At the DFT-PBEsol level, RhPt<sub>3</sub>Zn<sub>4</sub> (space group P4/mmm, #123) shows a cell volume V (Z = 1) of 109.4 Å³. According to optB86b-vdW, ordered Mg<sub>0.5</sub>Zn<sub>0.5</sub>Te (space group P3m1, #156) has a volume of the unit cell of 122.7 Å³, a number of atoms in the cell of 4 and a volume per atom of 30.67 Å³. At the DFT (r2SCAN) level, V<sub>2</sub>CrPd (space group P4/mmm, #123) shows a unit cell volume of 54.88 Å³, a number of atoms in the cell of 4 and a volume per atom of 13.72 Å³. At the DFT (r2SCAN) level, Sr2Sb2BiP (space group Imma) shows a unit cell volume of 788.0 Å³ and a number of atoms in the cell of 24. According to DFT (r2SCAN), ordered SnP<sub>0.5</sub>As<sub>0.5</sub> (space group R3m, #160) has a volume of the conventional unit cell (hexagonal axes, 12 atoms) of 397.0 Å³. At the DFT (r2SCAN) level, In<sub>5</sub>GaSb<sub>6</sub> (space group P3m1, #156) shows a unit cell volume of 410.6 Å³, a number of formula units Z of 1 and a volume per atom of 34.22 Å³. At the Hartree-Fock+SOC level, LiRhF4 (space group Cmmm) shows a conventional cell volume of 138.6 Å³, a number of atoms in the cell of 12 and a volume per atom of 11.55 Å³. According to DFT-PBEsol, IrRh<sub>7</sub> (space group Fm-3m, #225) has a unit cell volume (Z = 4) of 434.2 Å³. At the r²SCAN+D3(BJ) level, ZrSnS<sub>4</sub> (space group Cm, #8) shows a unit cell volume (Z = 2) of 276.2 Å³ and a volume per atom of 23.01 Å³. At the DFT (r2SCAN) level, hcp Mg shows a unit cell volume of 44.88 Å³, a number of atoms in the cell of 2 and a volume per atom of 22.44 Å³. According to DFT (LDA), Si<sub>2</sub>N<sub>2</sub>O (space group Cmc2<sub>1</sub>, #36) has a conventional cell volume (20 atoms) of 236.6 Å³ and a volume per atom of 11.83 Å³. According to DFT-PBEsol, YScAu<sub>2</sub>Ga<sub>2</sub> (space group P-3m1, #164) has a cell volume of 114.3 Å³ and a number of atoms in the cell of 6. According to DFT (r2SCAN), SiPN<sub>3</sub> (space group C2/c, #15) has a conventional cell volume of 335.2 Å³ and a number of atoms in the cell of 40. At the PBE+D3(BJ) level, Mg2SSe (space group R3m) shows a conventional cell volume (hexagonal axes) of 295.2 Å³ and a number of formula units Z of 3. According to r²SCAN+rVV10, ilmenite-type ZnTiO<sub>3</sub> has a volume of the unit cell (hexagonal axes) of 306.6 Å³ and a number of atoms in the cell of 30. At the r²SCAN+SOC level, BaLa<sub>2</sub>Ag<sub>3</sub> (space group P4/mmm, #123) shows a cell volume (6 atoms) of 177.9 Å³. According to r²SCAN+U, LaNiPuO6 (space group P-31c) has a unit cell volume of 255.4 Å³ and a number of atoms in the cell of 18. According to r²SCAN+rVV10, Ba<sub>2</sub>SiSe<sub>2</sub>S<sub>2</sub> (space group P2<sub>1</sub>/m, #11) has a unit cell volume of 392.8 Å³, a number of formula units Z of 2 and a volume per atom of 28.06 Å³. According to DFT-PBEsol, AlB2-type TaB<sub>2</sub> (space group P6/mmm, #191) has a unit-cell volume of 27.15 Å³, a number of formula units Z of 1 and a volume per atom of 9.051 Å³. At the MS1 level, Hg<sub>3</sub>Te<sub>2</sub>Cl<sub>2</sub> (space group I2<sub>1</sub>3, #199) shows a unit cell volume of 885.8 Å³ and a number of atoms in the cell of 28. At the DFT-PBEsol level, HfPtSi (space group Pnma, #62) shows a volume of the unit cell (Z = 4) of 189.0 Å³. According to DFT-PBEsol, Sb<sub>2</sub>O<sub>3</sub> (space group Pccn, #56) has a unit cell volume (20 atoms) of 328.5 Å³. According to r²SCAN+rVV10, C<sub>16</sub>H<sub>17</sub>NO (space group P2<sub>1</sub>, #4) has a volume of the conventional unit cell (Z = 2) of 602.7 Å³. According to DFT (r2SCAN), CaMgP<sub>2</sub>O<sub>7</sub> (space group C2, #5) has a volume of the conventional unit cell of 255.0 Å³ and a number of atoms in the cell of 22.